First-principles data

r2SCAN predicts that Cr2FeIr (Pmmm) has a Fermi-level DOS including spin-orbit effects of 0.96 per eV per atom and a spin-orbit-corrected cohesive energy E_coh of 4.51 eV atom⁻¹. r2SCAN predicts that ScNiPtGa (P-6m2) has a Fermi-level DOS including spin-orbit effects of 0.64 per eV per atom. r2SCAN predicts that TiTaNb6 (Amm2) has a Fermi-level DOS including spin-orbit effects of 1.39 per eV per atom and a spin-orbit-corrected cohesive energy E_coh of 6.27 eV atom⁻¹. r2SCAN predicts that Zr2VPt9 (P4/mmm) has a Fermi-level DOS including spin-orbit effects of 0.37 per eV per atom and a spin-orbit-corrected cohesive energy E_coh of 6.05 eV atom⁻¹. r2SCAN gives Ce4Co2Sn5 (C2/m) a Fermi-level DOS including spin-orbit effects of 0.56 per eV per atom. r2SCAN gives YAmN2 (R-3m) a Fermi-level DOS including spin-orbit effects of 0.63 per eV per atom. r2SCAN predicts that Y3MgIr2PtZn2 (Amm2) has a Fermi-level DOS including spin-orbit effects of 0.56 per eV per atom and a spin-orbit-corrected cohesive energy E_coh of 4.68 eV atom⁻¹. r2SCAN+rVV10 predicts that SrCa2PuSe4 (P2/m) has a Fermi-level DOS including spin-orbit effects of 0.55 per eV per atom. r2SCAN gives Ba2MgPd3Sn4 (P-4m2) a Fermi-level DOS including spin-orbit effects of 0.50 per eV per atom. r2SCAN gives NbW8 (I4/mmm) a Fermi-level DOS including spin-orbit effects of 0.35 per eV per atom and a spin-orbit-corrected cohesive energy E_coh of 7.49 eV atom⁻¹. r2SCAN gives YRhBi (F-43m) a Fermi-level DOS including spin-orbit effects of 0.93 per eV per atom. r2SCAN gives Ca2Ag3Au4 (Fmmm) a Fermi-level DOS including spin-orbit effects of 0.30 per eV per atom. r2SCAN+rVV10 predicts that Rb3PtP2 (C2/c) has a Fermi-level DOS including spin-orbit effects of 0.13 per eV per atom and a spin-orbit-corrected cohesive energy E_coh of 3.03 eV atom⁻¹. r2SCAN gives Hf4GaP (I422) a Fermi-level DOS including spin-orbit effects of 0.39 per eV per atom. r2SCAN predicts that Mg5Ga2Sn2 (Cmce) has a Fermi-level DOS including spin-orbit effects of 0.37 per eV per atom. r2SCAN predicts that Y4SnGeC (Cmcm) has a Fermi-level DOS including spin-orbit effects of 0.07 per eV per atom. r2SCAN+rVV10 predicts that SrInBi4 (Cmcm) has a Fermi-level DOS including spin-orbit effects of 0.59 per eV per atom. r2SCAN gives Sc6In5Sn (Immm) a Fermi-level DOS including spin-orbit effects of 0.56 per eV per atom. r2SCAN gives LaPt2GeSb (P2_1/m) a Fermi-level DOS including spin-orbit effects of 0.38 per eV per atom. r2SCAN predicts that ScHf2ZrP4 (P2/m) has a Fermi-level DOS including spin-orbit effects of 0.38 per eV per atom and a spin-orbit-corrected cohesive energy E_coh of 5.91 eV atom⁻¹. r2SCAN predicts that Pd2Pt3Zn3 (Immm) has a Fermi-level DOS including spin-orbit effects of 0.39 per eV per atom. r2SCAN gives Mg5Au3In (P6_3/mcm) a Fermi-level DOS including spin-orbit effects of 0.24 per eV per atom. r2SCAN gives NdTl3 (Pm-3m) a Fermi-level DOS including spin-orbit effects of 0.58 per eV per atom. r2SCAN predicts that ScMgPt2 (Fm-3m) has a Fermi-level DOS including spin-orbit effects of 0.51 per eV per atom and a spin-orbit-corrected cohesive energy E_coh of 5.10 eV atom⁻¹.